## hexagonal Ga9Tl3O2S13 in P-6, no. 174
DFT (r2SCAN) results
remark: signs depend on the cell's orientation
second-harmonic coefficient (d22): -7.03 pm/V
second-harmonic coefficient (d11): 2.34 pm/V

## orthorhombic silicon dioxide (SiO2) in Cmc21, no. 36
DFT (r2SCAN) results
remark: signs depend on the cell's orientation
second-harmonic coefficient (d32): -0.12 pm/V
second-harmonic coefficient (d33): 0.11 pm/V
second-harmonic coefficient (d31): 0.02 pm/V

## rhombohedral Sb2TeS2 in R3m, no. 160
DFT (r2SCAN) results
remark: signs depend on the cell's orientation
second-harmonic coefficient (d22): 785 pm/V
second-harmonic coefficient (d31): 285 pm/V
second-harmonic coefficient (d33): 117 pm/V

## LuGaO3 in P63cm
DFT (r2SCAN) results
remark: signs depend on the cell's orientation
second-harmonic coefficient (d33): 0.88 pm/V
second-harmonic coefficient (d31): -0.46 pm/V

## tetragonal AgBiSe2O8 in I-4, no. 82
DFT (r2SCAN) results
remark: signs depend on the cell's orientation
second-harmonic coefficient (d31): -6.09 pm/V
second-harmonic coefficient (d14): -0.06 pm/V

## BeGeAs2 in I-42d
DFT (r2SCAN) results
remark: signs depend on the cell's orientation
second-harmonic coefficient (d14): 54.1 pm/V

## triclinic RhSi3P2 in P1, no. 1
DFT (r2SCAN) results
remark: signs depend on the cell's orientation
second-harmonic coefficient (d32): 15.0 pm/V
second-harmonic coefficient (d12): -6.81 pm/V
second-harmonic coefficient (d31): 4.43 pm/V
second-harmonic coefficient (d14): -3.65 pm/V

## tetragonal AlZn2CuTe4 in I-42m, no. 121
DFT (r2SCAN) results
remark: signs depend on the cell's orientation
second-harmonic coefficient (d14): 46.1 pm/V

## orthorhombic Ge4Se3S in Pmn21, no. 31
DFT (r2SCAN) results
remark: signs depend on the cell's orientation
second-harmonic coefficient (d33): -709 pm/V
second-harmonic coefficient (d31): 306 pm/V
second-harmonic coefficient (d32): 34.6 pm/V

## tetragonal hafnium titanate (HfTiO4) in I-4m2, no. 119
DFT (r2SCAN) results
remark: signs depend on the cell's orientation
second-harmonic coefficient (d31): 9.61 pm/V

## 19H-silicon carbide
DFT (r2SCAN) results
remark: signs depend on the cell's orientation
second-harmonic coefficient (d33): 9.62 pm/V
second-harmonic coefficient (d31): -5.76 pm/V
second-harmonic coefficient (d22): 1.28 pm/V

## AgBiCr4O14 in I4
DFT (r2SCAN) results
remark: signs depend on the cell's orientation
second-harmonic coefficient (d33): -10.2 pm/V
second-harmonic coefficient (d31): -2.24 pm/V